DFT results

Within DFT-r2SCAN, Fe13Ga3 (Amm2) is found to have an energy above the convex hull of 15 meV atom⁻¹, an E_coh per atom of 4.41 eV per atom, a total density of states (TDOS) at E_F of 0.57 per eV per atom, a Sommerfeld constant without mass enhancement of 21.3 mJ/(mol K²) and a mass per unit volume of 8.02 g/cm^3.
Within DFT-r2SCAN, Y2VMoSi2C (Cm) is found to have an energy above the convex hull of 18 meV atom⁻¹, an E_coh per atom of 5.77 eV per atom, a total density of states (TDOS) at E_F of 0.41 per eV per atom, a Sommerfeld constant without mass enhancement of 6.72 mJ/(mol K²) and a mass per unit volume of 5.43 g/cm^3.
intermetallic ScNbRh6 (Fm-3m) was studied in DFT-r2SCAN, where its energy above the convex hull equals 0.0 meV atom⁻¹, its E_coh per atom equals 6.01 eV per atom, its total density of states (TDOS) at E_F equals 0.60 per eV per atom, its Sommerfeld constant without mass enhancement equals 11.36 mJ/(mol K²) and its mass per unit volume equals 10.75 g/cm^3.
Within DFT-r2SCAN, intermetallic Ba3Zn3Al (C2/m) is found to have an energy above the convex hull of 42 meV atom⁻¹, an E_coh per atom of 2.21 eV per atom, a total density of states (TDOS) at E_F of 0.74 per eV per atom, a Sommerfeld constant without mass enhancement of 12.25 mJ/(mol K²) and a mass per unit volume of 4.68 g/cm^3.
Within DFT-r2SCAN, LaPd12 (I4/mmm) is found to have an energy above the convex hull of 27 meV atom⁻¹, an E_coh per atom of 4.33 eV per atom, a total density of states (TDOS) at E_F of 1.31 per eV per atom, a Sommerfeld constant without mass enhancement of 40.0 mJ/(mol K²) and a mass per unit volume of 10.91 g/cm^3.
Within DFT-r2SCAN, strontium lanthanum iridium oxide (Sr2LaIrO6) (R-3) is found to have an energy above the convex hull of 40 meV atom⁻¹, an E_coh per atom of 5.67 eV per atom, a total density of states (TDOS) at E_F of 0.17 per eV per atom, a Sommerfeld constant without mass enhancement of 4.0 mJ/(mol K²), a mass per unit volume of 6.75 g/cm^3 and a spin-orbit-corrected formation energy per atom of -2.514 eV per atom.
Within r2SCAN+U, barium copper platinum oxide (Ba2CuPtO6) (P-3m1) is found to have an energy above the convex hull of 63 meV atom⁻¹, a total density of states (TDOS) at E_F of 0.44 per eV per atom, a Sommerfeld constant without mass enhancement of 10.5 mJ/(mol K²), a mass per unit volume of 7.27 g/cm^3 and a spin-orbit-corrected formation energy per atom of -1.695 eV per atom.
iron silicide (FeSi64) (P-43m) was studied in DFT-r2SCAN, where its phonon contribution to the entropy (T = 50 K) equals 46 J/(mol K), its phonon contribution to the entropy (T = 100 K) equals 254 J/(mol K), its phonon contribution to the entropy (T = 200 K) equals 774 J/(mol K), its phonon contribution to the entropy (T = 298 K) equals 1235 J/(mol K), its phonon contribution to the entropy (T = 600 K) equals 2236 J/(mol K) and its phonon contribution to the entropy (T = 1000 K) equals 3029 J/(mol K).
Within PBEsol+DMFT, intermetallic Ti3Fe2Pd(110) surface (P4/mmm) (4.1 Å film) is found to have an electronic heat capacity coefficient of 17.940 mJ/(mol K²).
scandium zirconium indium boride (Sc2ZrInB) (P4/mmm) was studied in DFT-r2SCAN, where its energy above the convex hull equals 75 meV atom⁻¹, its E_coh per atom equals 5.00 eV per atom, its total density of states (TDOS) at E_F equals 0.24 per eV per atom, its Sommerfeld constant without mass enhancement equals 2.85 mJ/(mol K²) and its mass per unit volume equals 5.04 g/cm^3.
nickel tungsten phosphide (NiWP2) (P63/mmc) was studied in PBEsol+DMFT, where its electronic heat capacity coefficient equals 2.424 mJ/(mol K²).
intermetallic VIr3 (Pm-3m) was studied in PBEsol+DMFT, where its electronic heat capacity coefficient equals 5.564 mJ/(mol K²).
intermetallic CoNi (P-6m2) was studied in DFT-r2SCAN, where its energy above the convex hull equals 31 meV atom⁻¹, its E_coh per atom equals 4.68 eV per atom, its total density of states (TDOS) at E_F equals 0.92 per eV per atom, its Sommerfeld constant without mass enhancement equals 4.36 mJ/(mol K²) and its mass per unit volume equals 9.22 g/cm^3.
Within DFT-r2SCAN, ZrCuSiAs-type LaZnAsO (P4/nmm) is found to have a phonon contribution to the entropy (T = 50 K) of 14.0 J/(mol K), a phonon contribution to the entropy (T = 100 K) of 44.0 J/(mol K), a phonon contribution to the entropy (T = 200 K) of 94.0 J/(mol K), a phonon contribution to the entropy (T = 298 K) of 128.8 J/(mol K), a phonon contribution to the entropy (T = 600 K) of 195.2 J/(mol K) and a phonon contribution to the entropy (T = 1000 K) of 245.2 J/(mol K).
Within DFT-r2SCAN, GaGeO3 (P-31m) is found to have a molar heat capacity at constant volume at 50 K of 9.5 J/(mol K), a molar heat capacity at constant volume at 100 K of 32.0 J/(mol K), a molar heat capacity at constant volume at 200 K of 69.5 J/(mol K), a molar heat capacity at constant volume at 298 K of 91.0 J/(mol K), a molar heat capacity at constant volume at 600 K of 114.0 J/(mol K) and a molar heat capacity at constant volume at 1000 K of 120.5 J/(mol K).
Ba2BSe4 (P21/m) was studied in r2SCAN+rVV10, where its energy above the convex hull equals 80 meV atom⁻¹, its E_coh per atom equals 4.50 eV per atom, its total density of states (TDOS) at E_F equals 0.09 per eV per atom, its Sommerfeld constant without mass enhancement equals 1.40 mJ/(mol K²) and its mass per unit volume equals 5.20 g/cm^3.
yttrium hafnium boride (YHf2B6) (P6/mmm) was studied in DFT-PBEsol, where its lowest zone-centre optic mode frequency (negative when imaginary) equals 161.9 1/cm, its linear CTE α_avg (300 K) equals 5.193 10⁻⁶/K, its Gruneisen gamma at 300 K equals 1.355, its molar heat capacity at constant pressure and 300 K equals 150.48 J/(mol K) and its entropy at 298.15 K equals 126.36 J/(mol K).
B2 AlRu (Pm-3m) was studied in PET-OMAD-S (machine-learned potential), where its linear CTE α_avg (300 K) equals 8.213 10⁻⁶/K, its Gruneisen gamma at 300 K equals 1.800, its molar heat capacity at constant pressure and 300 K equals 44.98 J/(mol K) and its entropy at 298.15 K equals 51.16 J/(mol K).
Ba2HfTaS6 (R-3m) was studied in DFT-r2SCAN, where its energy above the convex hull equals 49 meV atom⁻¹, its E_coh per atom equals 5.52 eV per atom, its total density of states (TDOS) at E_F equals 0.09 per eV per atom, its Sommerfeld constant without mass enhancement equals 2.1 mJ/(mol K²), its mass per unit volume equals 5.65 g/cm^3 and its spin-orbit-corrected formation energy per atom equals -1.906 eV per atom.
intermetallic Nb5Mo(010) surface (Cmmm) (13.7 Å film) was studied in PBEsol+DMFT, where its electronic heat capacity coefficient equals 16.962 mJ/(mol K²).
FeN4 (P-1) (-3% biaxial strain in the (001) plane) was studied in PBEsol+DMFT, where its electronic heat capacity coefficient equals 5.025 mJ/(mol K²).
lanthanum gold aluminum silicide (La2Au4Al3Si) (P-4m2) was studied in DFT-r2SCAN, where its energy above the convex hull equals 40 meV atom⁻¹, its E_coh per atom equals 4.47 eV per atom, its total density of states (TDOS) at E_F equals 0.51 per eV per atom, its Sommerfeld constant without mass enhancement equals 12.1 mJ/(mol K²), its mass per unit volume equals 9.53 g/cm^3 and its spin-orbit-corrected formation energy per atom equals -0.809 eV per atom.
Within DFT-r2SCAN, L21 GdAg2In is found to have a phonon contribution to the entropy (T = 50 K) of 38.4 J/(mol K), a phonon contribution to the entropy (T = 100 K) of 89.6 J/(mol K), a phonon contribution to the entropy (T = 200 K) of 153.2 J/(mol K), a phonon contribution to the entropy (T = 298 K) of 191.6 J/(mol K), a phonon contribution to the entropy (T = 600 K) of 260.8 J/(mol K) and a phonon contribution to the entropy (T = 1000 K) of 311.6 J/(mol K).
Y3HfAl8 (R3m) was studied in DFT-r2SCAN, where its energy above the convex hull equals 26 meV atom⁻¹, its E_coh per atom equals 4.49 eV per atom, its total density of states (TDOS) at E_F equals 0.37 per eV per atom, its Sommerfeld constant without mass enhancement equals 10.6 mJ/(mol K²), its mass per unit volume equals 4.73 g/cm^3 and its spin-orbit-corrected formation energy per atom equals -0.538 eV per atom.
Within DFT-r2SCAN, lanthanum yttrium oxide (LaY7O12) (C2/c) is found to have a phonon contribution to the entropy (T = 50 K) of 22 J/(mol K), a phonon contribution to the entropy (T = 100 K) of 92 J/(mol K), a phonon contribution to the entropy (T = 200 K) of 264 J/(mol K), a phonon contribution to the entropy (T = 298 K) of 412 J/(mol K), a phonon contribution to the entropy (T = 600 K) of 724 J/(mol K) and a phonon contribution to the entropy (T = 1000 K) of 970 J/(mol K).
Within DFT-r2SCAN, CeMgNi4 (F-43m) is found to have a molar heat capacity at constant volume at 50 K of 37.8 J/(mol K), a molar heat capacity at constant volume at 100 K of 90.6 J/(mol K), a molar heat capacity at constant volume at 200 K of 129.6 J/(mol K), a molar heat capacity at constant volume at 298 K of 139.8 J/(mol K), a molar heat capacity at constant volume at 600 K of 147.0 J/(mol K) and a molar heat capacity at constant volume at 1000 K of 148.8 J/(mol K).
Within DFT-r2SCAN, ytterbium ruthenium hydride (Yb2RuH6) (Fm-3m) is found to have an energy above the convex hull of 0.0 meV atom⁻¹, an E_coh per atom of 3.40 eV per atom, a total density of states (TDOS) at E_F of 0.32 per eV per atom, a Sommerfeld constant without mass enhancement of 6.84 mJ/(mol K²), a mass per unit volume of 8.32 g/cm^3 and a spin-orbit-corrected formation energy per atom of -0.682 eV per atom. Experiment gives it a density of 7.68 g/cm³ (H6RuSr2 type).
CaFe2As2 (Ca122) (I4/mmm) was studied in DFT-r2SCAN, where its molar heat capacity at constant volume at 50 K equals 37.0 J/(mol K), its molar heat capacity at constant volume at 100 K equals 79.0 J/(mol K), its molar heat capacity at constant volume at 200 K equals 109.0 J/(mol K), its molar heat capacity at constant volume at 298 K equals 117.5 J/(mol K), its molar heat capacity at constant volume at 600 K equals 123.0 J/(mol K) and its molar heat capacity at constant volume at 1000 K equals 124.0 J/(mol K).
Within PBEsol+DMFT, intermetallic MgSc2Ru (P4/mmm) is found to have an electronic heat capacity coefficient of 4.616 mJ/(mol K²).
Within DFT-r2SCAN, Ta5Co8 (R-3m) is found to have an energy above the convex hull of 104 meV atom⁻¹, an E_coh per atom of 6.02 eV per atom, a total density of states (TDOS) at E_F of 0.56 per eV per atom, a Sommerfeld constant without mass enhancement of 17.0 mJ/(mol K²), a mass per unit volume of 13.27 g/cm^3 and a spin-orbit-corrected formation energy per atom of -0.062 eV per atom.
Within r2SCAN+U, orthorhombic LaTiO3 (Pnma) is found to have a molar heat capacity at constant volume at 50 K of 16.0 J/(mol K), a molar heat capacity at constant volume at 100 K of 43.5 J/(mol K), a molar heat capacity at constant volume at 200 K of 83.0 J/(mol K), a molar heat capacity at constant volume at 298 K of 101.5 J/(mol K), a molar heat capacity at constant volume at 600 K of 118.0 J/(mol K) and a molar heat capacity at constant volume at 1000 K of 122.0 J/(mol K).
Ni5GeAs (P4/mmm) was studied in PBEsol+DMFT, where its electronic heat capacity coefficient equals 13.720 mJ/(mol K²).